Calculated properties

## tetragonal ZrCuGeAs [P4/nmm]
DFT (r2SCAN) results
energy above the convex hull: 2 meV per atom
E_coh: 4.75 eV per atom
DOS at E_F: 0.14 per eV per atom
band-structure Sommerfeld coefficient γ_band: 1.28 mJ/(mol K²)
ρ_calc: 7.54 g/cm3